Calculated properties

Crystal; Space group; Case; Theory; Calculated bandgap [eV]
LaCu3O4; Pm-3n; at 4 GPa; HSEsol+SOC; 0.00